When monoclinic Ba2Ho(BO3)2Cl (No. 11) is calculated with r2SCAN (remark: 4f levels left out), the calculated energy gap is 4.78 eV.
When Cs2TeCl6(110) on Sc2Se3(001) is calculated with r²SCAN+rVV10 with HSE06 band edges, the ΔEv (film relative to the substrate) is -2.44 eV and the ΔEc (film relative to the substrate) is -0.50 eV.